{"compound": "Co3MnLu2", "space_group": "No. 166", "method": "r2SCAN", "magnetic moment [μB/formula unit]": 6.70}
{"compound": "La5CaTe8", "space_group": "No. 82", "method": "r2SCAN", "magnetic moment [μB/formula unit]": 0.00}
{"compound": "AlSrSiN3", "space_group": "No. 4", "method": "r2SCAN", "magnetic moment [μB/formula unit]": 0.00}
{"compound": "RhIn8Ag7Cs16Cl48", "space_group": "No. 225", "method": "HSEsol", "remark": "the magnetic order is undecided", "magnetic moment [μB/formula unit]": 2.00}